{"compound": "SrS2O", "space_group": "Aea2, #41", "method": "SevenNet-0 (machine-learned potential)", "unit cell volume [Å³]": 380.9, "number of formula units Z": 4}
{"compound": "corundum-type Mg4Ta2O9", "space_group": "P-3c1", "method": "r2SCAN", "unit-cell volume (Z = 2) [Å³]": 321.9}
{"compound": "SnGeSe2", "space_group": "Pmn21, #31", "method": "r²SCAN+rVV10", "volume of the unit cell [Å³]": 202.5, "number of atoms in the cell": 8}
{"compound": "SiSe2", "space_group": "Ibam, #72", "method": "PBE+D3(BJ)", "volume of the unit cell (12 atoms) [Å³]": 324.5}
{"compound": "AlBe5C3", "space_group": "R-3m, #166", "method": "r2SCAN", "unit cell volume (hexagonal axes, Z = 6) [Å³]": 420.7}
{"compound": "AlGa4Sb5", "space_group": "Cm, #8", "method": "r2SCAN", "unit cell volume [Å³]": 580.0, "number of formula units Z": 2}
{"compound": "WGeSi", "space_group": "I4mm", "method": "MACE-MPA-0 (machine-learned potential)", "cell volume V [Å³]": 86.48, "number of atoms in the cell": 6}
{"compound": "PdGa4", "space_group": "P-421c", "method": "r2SCAN", "unit-cell volume (Z = 2) [Å³]": 169.9}
{"compound": "GaAs", "space_group": "P63/mmc", "method": "LDA", "unit-cell volume (Z = 2) [Å³]": 73.92, "volume per atom [Å³]": 18.48}
{"compound": "VTaO5", "space_group": "Pmn21, #31", "method": "PBEsol", "cell volume V [Å³]": 180.6, "number of atoms in the cell": 14}
{"compound": "ZnBa2O2Cl2", "space_group": "C2/m, #12", "method": "SevenNet-l3i5 (machine-learned potential)", "unit cell volume [Å³]": 344.9, "number of formula units Z": 2}
{"compound": "CuSe", "space_group": "P-3m1, #164", "method": "r²SCAN+rVV10", "volume of the unit cell (4 atoms) [Å³]": 78.84}